Computed values

| compound | symmetry | theory | result |
|---|---|---|---|
| Ba$_2$Hg | I4/mmm | r2SCAN+rVV10 | current spin polarisation (positive for majority spin) 0.0 %; √⟨v_F²⟩ 4.62 10⁵ m/s; ω$_p$,min over all directions 3.29 eV; resistivity × mean free path (ρλ) 18.4 10⁻¹⁶ Ω m²; best-axis resistivity scaling figure of merit ρ$_0$ × λ 16.7 10⁻¹⁶ Ω m²; ρ × λ (worst-case axis) 23.0 10⁻¹⁶ Ω m² |
| CaNiH$_3$ | Pm-3m | DFT (r2SCAN) | current spin polarisation (positive for majority spin) 0.0 % |